First-principles data

With LDA, we obtain for cubic RuTe2 (Pa-3, #205) a unit-cell volume (Z = 4) of 262.4 Å³ and a volume per atom of 21.86 Å³.
With HSE06, we obtain for tetragonal UCoGa5 (P4/mmm, #123) a unit-cell volume (7 atoms) of 116.4 Å³.
With PBE, we obtain for orthorhombic Ca2Co3Ge2 (Pmma, #51) a unit-cell volume of 257.7 Å³ and a number of atoms in the cell of 14.
Calculations on tetragonal Ti5WRu4 (P4/mmm, #123) with PET-OMat-S (machine-learned potential) yield a unit-cell volume of 149.1 Å³ and a number of formula units Z of 1.
Calculations on rhombohedral HgInAsSe (R3m, #160) with r²SCAN yield a unit-cell volume (hexagonal axes) of 347.8 Å³ and a number of atoms in the cell of 12.
Calculations on rhombohedral Y2CoAuO6 (R-3, #148) with PBEsol yield a unit-cell volume (hexagonal axes, Z = 3) of 350.0 Å³.
With PBEsol, we obtain for tetragonal PdCu2AuSn2 (I4mm, #107) a unit-cell volume (12 atoms) of 204.5 Å³.
With r²SCAN, we obtain for hexagonal ThN (P-6m2, #187) a unit-cell volume of 34.72 Å³ and a number of atoms in the cell of 2.
With r²SCAN, we obtain for trigonal CuNiO2 (P3121, #152) a unit-cell volume of 112.0 Å³, a number of atoms in the cell of 12 and a volume per atom of 9.330 Å³.
Calculations on LiGdHg4Cd6Te6Se6 (P1) with r2SCAN+rVV10 yield a unit-cell volume (Z = 1) of 756.2 Å³ and a volume per atom of 31.51 Å³.
Calculations on AuTeI (P21/c) with vdW-DF-cx yield a unit-cell volume (12 atoms) of 387.2 Å³.
With PBEsol, we obtain for fluorite-type LuH2 (Fm-3m) a unit-cell volume of 121.8 Å³, a number of formula units Z of 4 and a volume per atom of 10.15 Å³.
Calculations on monoclinic CoCu (P2/m, #10) with MEAM (force field) yield a unit-cell volume (Z = 3) of 69.71 Å³ and a volume per atom of 11.62 Å³.
With r²SCAN, we obtain for Li3Au2Sn2 (P-4m2) a unit-cell volume of 131.5 Å³ and a number of atoms in the cell of 7.
With r2SCAN+D4, we obtain for triclinic Ti4Sb7Se17 (P1, #1) a unit-cell volume of 1569 Å³, a number of atoms in the cell of 56 and a volume per atom of 28.01 Å³.
With r2SCAN+rVV10, we obtain for triclinic (NOF2)(BF4) (P1, #1) a unit-cell volume (9 atoms) of 98.82 Å³ and a volume per atom of 10.98 Å³.
With PET-OMat-S (machine-learned potential), we obtain for Mn5Fe4Pd (P4/mmm) a unit-cell volume of 118.8 Å³ and a number of atoms in the cell of 10.
With r²SCAN, we obtain for orthorhombic CsBaAu3 (Cmcm, #63) a unit-cell volume (Z = 4) of 647.4 Å³.
Calculations on LuBe13 (Fm-3c) with r²SCAN yield a unit-cell volume (112 atoms) of 1030 Å³ and a volume per atom of 9.200 Å³.
Calculations on GaPO4 (I-4) with PBEsol yield a unit-cell volume of 180.2 Å³ and a number of formula units Z of 2.
Calculations on orthorhombic Cs2Sn2Br3Cl2I (Amm2, #38) with HSE06 yield a unit-cell volume of 812.1 Å³ and a number of formula units Z of 2.
With LDA, we obtain for B2 VRu a unit-cell volume (2 atoms) of 25.86 Å³.
Calculations on tetragonal Os5Al3 (P4/mmm, #123) with r²SCAN yield a unit-cell volume (8 atoms) of 108.8 Å³.
Calculations on tetragonal HfTa (P4/mmm, #123) with PBEsol yield a unit-cell volume of 39.23 Å³ and a number of atoms in the cell of 2.